First-principles data

## Nb12PtAu3 in Pmmm
r2SCAN results
resistivity times mean free path along worst axis: 15.2 ×10⁻¹⁶ Ω m²

## rhombohedral HfTa2MoC3 in #160, (11-20) surface, 4.7 Å slab
r2SCAN results
work function: 3.8 eV